First-principles data

PBEsol gives ZrGeSi2O8 [C2] a volume of the unit cell (24 atoms) of 405.3 Å³.